| formula | functional | calculated least direct gap [eV] |
|---|---|---|
| chalcomenite (CuSeO$_{3}$·2H$_{2}$O) | r²SCAN+U | 2.51 |